DFT results

With MACE-MPA-0 (machine-learned potential), we obtain for Ta4RhSn (I422, #97) a bulk modulus of 225 GPa.
With PET-OMAD-S (machine-learned potential), we obtain for PtAlPb (F-43m, #216) a bulk modulus of 107 GPa.
With DFT-r2SCAN, we obtain for Mg6Sn2N (Fm-3m, #225) a bulk modulus of 59 GPa.
Calculations on Ba2Sr2Ti2Te3Se5 (P1) with DFT-PBEsol yield a bulk modulus of 24 GPa.